First-principles data

Formula & Symmetry & Method & Result \\
\hline
BaAuGa3 & Cmcm & r2SCAN & energy above hull 0.0 meV/atom; cohesive energy 3.39 eV/atom; states at Fermi level 0.35 per eV per atom; unenhanced Sommerfeld coefficient 4.10 mJ/(mol K²); density 8.05 g/cm³; formation energy with spin-orbit coupling -0.604 eV/atom \\
Zr3NiRhAuAl3 & P-6, No. 174 & r2SCAN & energy above hull 5 meV/atom; cohesive energy 5.39 eV/atom; states at Fermi level 0.26 per eV per atom; unenhanced Sommerfeld coefficient 5.58 mJ/(mol K²); density 7.65 g/cm³; formation energy with spin-orbit coupling -0.803 eV/atom \\
quadruple perovskite YbCu3Mn4O12 & - & r2SCAN+U & energy above hull 14 meV/atom; states at Fermi level 0.31 per eV per atom; unenhanced Sommerfeld coefficient 14.8 mJ/(mol K²); density 6.76 g/cm³; formation energy with spin-orbit coupling -1.792 eV/atom \\
Sc2HfIr3 & Cmmm, No. 65 & r2SCAN & energy above hull 11 meV/atom; cohesive energy 7.05 eV/atom; states at Fermi level 0.30 per eV per atom; unenhanced Sommerfeld coefficient 4.26 mJ/(mol K²); density 13.85 g/cm³; formation energy with spin-orbit coupling -1.075 eV/atom \\